Calculations on Cs2ZrTe3O12 in R-3m, #166 with r2SCAN meta-GGA yield a unit cell volume (hexagonal axes) of 834.3 Å³, a number of formula units Z of 3 and a volume per atom of 15.45 Å³. Calculations on EuCoIrAs2 in I-4m2, #119 with r2SCAN meta-GGA yield a unit cell volume of 186.1 Å³ and a number of formula units Z of 2. Calculations on NiHfN2 in P4/mmm with r2SCAN meta-GGA yield a unit cell volume of 42.08 Å³ and a number of formula units Z of 1. With AM05, we obtain for ZrC in R-3m, #166 a unit cell volume (hexagonal axes, Z = 6) of 198.7 Å³.